{"formula": "grossite CaAl4O7", "xc": "GGA-PBE", "conventional cell volume [Å³]": 613.2, "number of atoms in the cell": 48, "volume per atom [Å³]": 12.77}
{"formula": "NiIrGa2", "sg": "#123", "xc": "r2SCAN meta-GGA", "unit cell volume (Z = 1) [Å³]": 52.44, "volume per atom [Å³]": 13.11}
{"formula": "Rb2Li3VO4", "sg": "Ibam", "xc": "PBE+U", "conventional cell volume [Å³]": 584.8, "number of atoms in the cell": 40}
{"formula": "ZrTi2Nb", "sg": "#57", "xc": "r2SCAN meta-GGA", "conventional cell volume (Z = 16) [Å³]": 1213, "volume per atom [Å³]": 18.96}
{"formula": "NaIn(CO3)2", "sg": "#148", "xc": "r2SCAN meta-GGA", "unit cell volume (hexagonal axes, Z = 3) [Å³]": 335.1, "volume per atom [Å³]": 11.17}
{"formula": "LaCr2As2", "sg": "#139", "xc": "r²SCAN+rVV10", "volume of the conventional unit cell [Å³]": 197.6, "number of formula units Z": 2, "volume per atom [Å³]": 19.76}
{"formula": "K6CSe", "sg": "P-6m2", "xc": "MACE-MPA-0 (machine-learned potential)", "remark": "doubtful: it relaxed to a cell whose proportions differ from the given one's by over 8%", "unit cell volume [Å³]": 299.7, "number of atoms in the cell": 8, "volume per atom [Å³]": 37.47}
{"formula": "W3Cu2", "sg": "#139", "xc": "rVV10", "conventional cell volume (Z = 2) [Å³]": 148.9}
{"formula": "In3Te4", "sg": "C2/m", "xc": "GGA-PBEsol", "cell volume V [Å³]": 434.4, "number of formula units Z": 2, "volume per atom [Å³]": 31.03}
{"formula": "Zn2HgSeTe2", "sg": "#156", "xc": "WC", "unit cell volume (6 atoms) [Å³]": 173.4}
{"formula": "Na3VS4", "sg": "#114", "xc": "r2SCAN meta-GGA", "unit cell volume (64 atoms) [Å³]": 1439, "volume per atom [Å³]": 22.48}
{"formula": "MgCd2Ga", "sg": "#63", "xc": "GGA-PBEsol", "volume of the unit cell (16 atoms) [Å³]": 320.6, "volume per atom [Å³]": 20.04}